First-principles data

HfO$_2$ (space group Pca2$_1$, #29), Al$_{\mathrm{Hf}}$-Si$_{\mathrm{Hf}}$ pair; DFT (r2SCAN) (remark: the host may rearrange around Al_Hf–Si_Hf(+2); the host may rearrange around Al_Hf(+1)); binding energy (positive if they attract) (Al_Hf(+1) + Si_Hf(+1) → Al_Hf–Si_Hf(+2)) 0.82 eV
Ca$_2$O$_4$SrZn (space group Cmcm, #63); DFT (r2SCAN); elastic constant (C44) 33.5 GPa; elastic constant (C55) 62.0 GPa; elastic constant (C66) 67.5 GPa
Ca$_2$GaIr$_2$Zn$_3$ (space group Cm, #8); DFT (r2SCAN); field gradient Vzz (Ga) 4.71 ×10²¹ V/m²; field gradient's asymmetry (Ga) 0.36; quadrupole coupling size (Ga) 19.5 MHz; highest NQR line (Ga) 9.94 MHz
FInMoO$_4$ (space group C2/m, #12); PET-OMAD-S (machine-learned potential); volume 17 Å³/atom
In2Al5As6Sb (space group R3m); r²SCAN+D3(BJ); energy of formation -0.4 eV/atom
Cl$_9$Cs$_3$Ti$_2$ (space group P6$_3$/mmc, #194); r²SCAN+U+rVV10; Curie Weiss temperature -136 K
La$_2$PdSb$_2$ (space group P6$_3$mc, #186), Mössbauer hyperfine parameters of 121Sb; r²SCAN+rVV10; mean isomer shift against InSb 1.50 mm/s
beta-BeO, Cu$_{\mathrm{i}}$ center, in the growth that favours it most; r²SCAN with HSE06 band edges (remark: further charges may be stable); formation energy with Fermi level at valence band top (charge +2) -0.98 eV; formation energy with Fermi level at valence band top (charge +1) 1.77 eV; formation energy with Fermi level at valence band top (charge 0) 9.15 eV; formation energy with Fermi level at valence band top (charge -1) 15.58 eV
NaCoF3 (space group Pnma); r²SCAN+U; shear modulus 33.5 GPa; Young's modulus 87.7 GPa; Poisson ratio 0.31; density 3.94 g/cm³; hydrostatic bulk modulus 75.9 GPa; universal anisotropy index 0.19
AgCeCl$_8$K$_2$ (space group P$\bar{1}$, #2); r²SCAN+rVV10; band centre from the valence band top (filled shells, Ce 4f) -1.71 eV; electrons per atom (filled shells, Cl 3p) 5.4; band centre from the valence band top (filled shells, Cl 3p) -1.94 eV
PV$_2$ (space group Pnma, #62); DFT (r2SCAN); shear modulus 114 GPa; Young's modulus 291 GPa; Poisson ratio 0.28; density 5.86 g/cm³; hydrostatic bulk modulus 219 GPa; universal anisotropy index 0.26
Rb2SeBr4Cl2 (space group I4/mmm); r²SCAN+rVV10; quadrupole coupling size (Cl) 42.3 MHz; highest NQR line (Cl) 21.1 MHz
BaGa$_2$Sb$_2$(100) (space group Pnma, #62), GaSb-terminated, with Sb beneath, from the bulk band edges; hybrid DFT (HSE06); surface ionization energy 4.7 eV
FeHf$_2$PdSb$_2$ (space group I$\bar{4}$2d, #122); r²SCAN + spin-orbit coupling (remark: The undoped crystal's own electrons and holes change the coefficient by 10 μV/K or more up to 10¹⁹ per cm³ at 900 K, and the second set's often at heavier doping and lower temperature too. Those values hang on the gap, and on giving electrons and holes the same relaxation time. HSE06 gives these bands a gap of 1.20 eV); undoped conductivity over relaxation time (a, 600 K) 0.0016 ×10¹⁸ per Ω m s; undoped conductivity over relaxation time (a, 900 K) 0.066 ×10¹⁸ per Ω m s; undoped conductivity over relaxation time (c, 600 K) 0.00069 ×10¹⁸ per Ω m s; undoped conductivity over relaxation time (c, 900 K) 0.028 ×10¹⁸ per Ω m s
Li$_2$Sb (space group P$\bar{6}$2c, #190); HSE06 + spin-orbit coupling; undoped Seebeck coefficient (300 K) 8 μV/K; undoped Seebeck coefficient (600 K) 9 μV/K; undoped Seebeck coefficient (900 K) 10 μV/K
spinel Cr$_2$S$_4$Zn; DFT (r2SCAN); Curie Weiss temperature 98 K; vs observed: Curie-Weiss temperature = 10 K